Simulation summary

r2SCAN predicts that Pt$_{2}$Au$_{2}$Zn$_{3}$ [C2/m] has a C$_{abs}$/V of a small sphere in water (400–700 nm) of 20 μm²/μm³ and a C$_{abs}$/V of a small sphere in water (700–1350 nm) of 4.9 μm²/μm³.
r2SCAN gives CaIr$_{2}$Zn$_{2}$B [P4/mmm] a C$_{abs}$/V of a small sphere in water (400–700 nm) of 15 μm²/μm³ and a C$_{abs}$/V of a small sphere in water (700–1350 nm) of 7.1 μm²/μm³.
r2SCAN predicts that Ti2Mn2Sn [Cmmm] has a C$_{abs}$/V of a small sphere in water (400–700 nm) of 14 μm²/μm³ and a C$_{abs}$/V of a small sphere in water (700–1350 nm) of 5.4 μm²/μm³.
r2SCAN predicts that YRu$_{2}$BC [Cmcm] has a C$_{abs}$/V of a small sphere in water (400–700 nm) of 14 μm²/μm³ and a C$_{abs}$/V of a small sphere in water (700–1350 nm) of 5.2 μm²/μm³.
r2SCAN gives ScCoB$_{2}$ [Pnma] a C$_{abs}$/V of a small sphere in water (400–700 nm) of 13 μm²/μm³ and a C$_{abs}$/V of a small sphere in water (700–1350 nm) of 4.1 μm²/μm³.
r2SCAN+rVV10 predicts that Sr$_{2}$CaGaO [P4/mmm] has a C$_{abs}$/V of a small sphere in water (400–700 nm) of 20 μm²/μm³ and a C$_{abs}$/V of a small sphere in water (700–1350 nm) of 8.3 μm²/μm³.
r2SCAN gives TlLaO [P4/nmm] a C$_{abs}$/V of a small sphere in water (400–700 nm) of 22 μm²/μm³ and a C$_{abs}$/V of a small sphere in water (700–1350 nm) of 4.8 μm²/μm³.
r2SCAN predicts that NbPdAl$_{2}$ [P4/mmm] has a C$_{abs}$/V of a small sphere in water (400–700 nm) of 14 μm²/μm³ and a C$_{abs}$/V of a small sphere in water (700–1350 nm) of 4.9 μm²/μm³.
r2SCAN gives Pd$_{2}$ZrSn [P6$_{3}$/mmc] a C$_{abs}$/V of a small sphere in water (400–700 nm) of 10 μm²/μm³ and a C$_{abs}$/V of a small sphere in water (700–1350 nm) of 7.4 μm²/μm³.
r2SCAN predicts that YRu4P3 [P4/mmm] has a C$_{abs}$/V of a small sphere in water (400–700 nm) of 15 μm²/μm³ and a C$_{abs}$/V of a small sphere in water (700–1350 nm) of 8.5 μm²/μm³.
r2SCAN predicts that BaLaRh$_{2}$N$_{2}$ [P$\bar{4}$m2] has a C$_{abs}$/V of a small sphere in water (400–700 nm) of 25 μm²/μm³ and a C$_{abs}$/V of a small sphere in water (700–1350 nm) of 7.9 μm²/μm³.
r2SCAN gives MgIn$_{2}$Ga$_{3}$ [C2/c] a C$_{abs}$/V of a small sphere in water (400–700 nm) of 4.2 μm²/μm³ and a C$_{abs}$/V of a small sphere in water (700–1350 nm) of 1.1 μm²/μm³.